DFT results

Q: What does r2SCAN give for InWO3 [I4mm]?
A: The cell volume (10 atoms) is 204.7 Å³.

Task: estimate the SevenNet-0 (machine-learned potential) result for Cu2NiS3 [P-6m2].
Answer: conventional cell volume 200.4 Å³, number of formula units Z 2 and volume per atom 16.70 Å³

Q: What does PBEsol give for RuCo4Ga3 [P4/mmm]?
A: The unit cell volume is 92.38 Å³ and the number of formula units Z is 1.

Task: estimate the r2SCAN+rVV10 result for TlAc2CuSe4 [Cmcm].
Answer: unit-cell volume (32 atoms) 976.3 Å³

Task: estimate the rVV10 result for C4H10O [P1] (remark: doubtful).
Answer: cell volume (Z = 2) 222.7 Å³

Task: estimate the rVV10 result for Nb4B2SnS [P-6m2].
Answer: cell volume (8 atoms) 125.8 Å³

Q: What does r2SCAN+rVV10 give for MgHgTe2 [P-4m2]?
A: The cell volume V is 136.1 Å³ and the number of atoms in the cell is 4.

Task: estimate the EAM (force field) result for epsilon-iron.
Answer: volume of the conventional unit cell 23.42 Å³ and number of atoms in the cell 2

Task: estimate the vdW-DF-cx result for Fe2B2O5 [P-1].
Answer: volume of the unit cell 171.0 Å³ and number of atoms in the cell 18

Task: estimate the LAK result for rocksalt lead telluride [Fm-3m].
Answer: volume of the unit cell (Z = 4) 300.3 Å³

Task: estimate the r2SCAN result for Fe14AlGe [Pm-3m].
Answer: conventional cell volume 191.2 Å³, number of formula units Z 1 and volume per atom 11.95 Å³

Q: What does PET-OMAD-S (machine-learned potential) give for Sn2SSe [R-3m]?
A: The unit cell volume (hexagonal axes) is 299.1 Å³ and the number of atoms in the cell is 12.

Q: What does SOGGA give for Ba2Zn4Bi3P [C222]?
A: The cell volume V (20 atoms) is 498.8 Å³.

Task: estimate the PBE+D3(BJ) result for Cs2Na2OBr2 [I4/mmm].
Answer: conventional cell volume (14 atoms) 505.4 Å³

Task: estimate the rVV10 result for B2 ScMg.
Answer: cell volume V (2 atoms) 45.83 Å³

Q: What does PBEsol give for In4SeS3 [Pm-3m]?
A: The unit cell volume is 180.5 Å³ and the number of atoms in the cell is 8.

Q: What does HSE06 give for Cd3ZnSTe3 [R3m]?
A: The unit cell volume (hexagonal axes) is 747.5 Å³ and the number of atoms in the cell is 24.

Q: What does LDA give for K2S2O4ClF [Pm] (remark: doubtful: it relaxed to a cell whose proportions differ from the given one's by over 8%)?
A: The volume of the conventional unit cell is 167.4 Å³ and the number of atoms in the cell is 10.

Q: What does r2SCAN give for Zr7Rh6 [R-3m]?
A: The unit-cell volume (hexagonal axes) is 703.7 Å³ and the number of atoms in the cell is 39.

Q: What does r2SCAN give for Zr2CoRh [P4/mmm]?
A: The unit cell volume is 68.46 Å³, the number of formula units Z is 1 and the volume per atom is 17.11 Å³.

Task: estimate the r2SCAN result for HgOs3O9 [P6/mmm].
Answer: unit cell volume 170.8 Å³, number of formula units Z 1 and volume per atom 13.14 Å³

Task: estimate the HSE06 result for Sc6Ru3Pd2 [Immm].
Answer: volume of the unit cell 395.7 Å³ and number of atoms in the cell 22

Q: What does LDA give for Li3TlI4 [Cmmm]?
A: The unit cell volume is 457.0 Å³ and the number of formula units Z is 2.

Q: What does HSE06 give for WZnAl2 [I-4m2]?
A: The unit cell volume is 116.7 Å³ and the number of atoms in the cell is 8.

Task: estimate the r2SCAN result for SrMg3Al2 [C2/m].
Answer: unit cell volume (24 atoms) 613.9 Å³ and volume per atom 25.58 Å³

Task: estimate the LDA+U result for Li3VO4 [P-43m].
Answer: cell volume (Z = 1) 79.63 Å³

Task: estimate the r2SCAN result for Ta3BC2 [Cmcm].
Answer: cell volume V (Z = 4) 269.3 Å³

Task: estimate the PET-OMAD-S (machine-learned potential) result for YPd5Ge [P4/mmm].
Answer: volume of the conventional unit cell (7 atoms) 114.9 Å³

Task: estimate the MS0 result for BaCaSn [P4/nmm].
Answer: unit cell volume (Z = 2) 235.0 Å³

Q: What does r2SCAN give for wurtzite AlN [P63mc]?
A: The unit cell volume is 41.52 Å³ and the number of formula units Z is 2.

Q: What does r2SCAN give for Fe5Al6 [Immm]?
A: The volume of the conventional unit cell (22 atoms) is 291.3 Å³ and the volume per atom is 13.24 Å³.

Task: estimate the r2SCAN result for Na7Ca4Bi5 [I-4].
Answer: unit cell volume 1064 Å³ and number of atoms in the cell 32